Computed values

formula & symmetry & functional & Ga 4s orbital occupancy per atom & normalized first moment of the occupied Ga 4s projected density of states about the VBM [eV] & Ga 4p orbital occupancy per atom & Ge 4s orbital occupancy per atom & normalized first moment of the occupied Ge 4s projected density of states about the VBM [eV] & Ge 4p orbital occupancy per atom \\
\hline
GaGePSr$_{2}$ & P2$_{1}$/m & r2SCAN+rVV10 & 1.1 & -7.14 & 2.2 & 1.5 & -7.95 & 3.5 \\